DFT results

BaZrSnO5 (R-3m) by DFT (r2SCAN) => volume of the unit cell (hexagonal axes) 2680 Å³, number of formula units Z 24
hexagonal V4HfSiN2 (P-6m2) by DFT (LDA) => volume of the unit cell (8 atoms) 93.64 Å³
tetragonal NiCo4 (I4/mmm) by DFT (PBEsol) => volume of the unit cell 103.8 Å³, number of atoms in the cell 10
trigonal In4Al3GaS2Se6 (P3m1) by PET-OMat-S+D3(BJ) (machine-learned potential) => volume of the unit cell 413.0 Å³, number of atoms in the cell 16, volume per atom 25.81 Å³
orthorhombic W3S8 (Cmmm) by PET-OMAD-S (machine-learned potential) => volume of the unit cell (22 atoms) 445.0 Å³, volume per atom 20.23 Å³
Sr2LuIn (Fm-3m) by DFT (PBEsol) => volume of the unit cell (16 atoms) 540.6 Å³, volume per atom 33.79 Å³
dhcp FeH (P63/mmc) by DFT (r2SCAN) => volume of the unit cell 54.56 Å³, number of atoms in the cell 8
CoMgCr4O8 (F-43m) by DFT (PBEsol) (remark: not the ground state) => volume of the unit cell 574.0 Å³, number of formula units Z 4
monoclinic BiSeI (bismuth selenide iodide) (P2_1/m) by r2SCAN+D3(BJ) => volume of the unit cell 216.4 Å³, number of formula units Z 2
IrSn8 (P-62m) by PET-OMat-S (machine-learned potential) => volume of the unit cell 239.5 Å³, number of atoms in the cell 9
trigonal Li2Ag4PbBr8 (P-3m1) by r2SCAN+rVV10 => volume of the unit cell (45 atoms) 1112 Å³, volume per atom 24.72 Å³
zircon-type scandium orthophosphate (I4_1/amd) by vdW-DF-cx => volume of the unit cell (24 atoms) 251.5 Å³, volume per atom 10.48 Å³